Computed values

Calculations on the (101) surface of Rh2PdSi2 [P4/mbm] (10.3 Å film) with r2SCAN meta-GGA yield a surface energy per unit area of 1.90 J/m².
Calculations on La8Pt2Se2TeS3 [C2/m] (-0.75% biaxial strain in the (100) plane) with r2SCAN meta-GGA yield a volume of 27.9 Å^3/atom.
With r2SCAN meta-GGA, we obtain for ordered Sn0.25Ge0.75O2 [Immm] a heat capacity per unit mass at 300 K of 0.456 J/g·K.
Calculations on CaP [P-62m] (at 300 K) with r2SCAN meta-GGA yield a lattice thermal conductivity along the a axis within a single 100 nm grain of 5.7 W m-1 K-1, a b-axis lattice thermal conductivity of a single 100 nm grain of 5.7 W m-1 K-1 and a single-grain lattice thermal conductivity κl (c axis, 100 nm grain) of 6.4 W m-1 K-1.
With PET-MAD-S 1.6 (machine-learned potential), we obtain for In5AlAs3Sb3 [P3m1] a volume of 30.7 Å^3/atom.
With HSE06 hybrid DFT, we obtain for Cs2CaMnF6 [Fm-3m] a theoretical minimum direct band gap of 6.13 eV.
Calculations on LaInPO [R-3m] (for T = 600 K) with r2SCAN meta-GGA yield a median heat-carrier MFP of 47 nm, a thermal-conductivity-weighted median phonon group velocity of 2.5 km s⁻¹ and a median relaxation time τ of the heat carriers of 17 ps.
Calculations on Sc2TeS2 [Immm] with r²SCAN+rVV10 yield a square root of the a-axis mean-square displacement of Sc at 298 K of 0.088 angstrom, an rms vibrational amplitude of Sc in the b direction at 298 K of 0.083 angstrom, an rms displacement of Sc along c at 298 K of 0.101 angstrom, a square root of the a-axis mean-square displacement of Te at 298 K of 0.082 angstrom, an rms vibrational amplitude of Te in the b direction at 298 K of 0.247 angstrom and an rms displacement of Te along c at 298 K of 0.084 angstrom.